Crystal, Space group, Functional, Result
Sc4Rh2Pt, R-3m, r2SCAN, mean Bader charge (Sc) 1.52 e; mean Bader charge (Rh) -2.12 e; mean Bader charge (Pt) -1.85 e
monoclinic Co₈Ni₃, No. 12, r2SCAN, formation energy 0.00 eV/atom
trigonal YSc₂N₃, No. 164, HSE06, formation energy -1.93 eV/atom
MgNbRuRh, F-43m, r2SCAN, states at the Fermi level 0.11 per eV per atom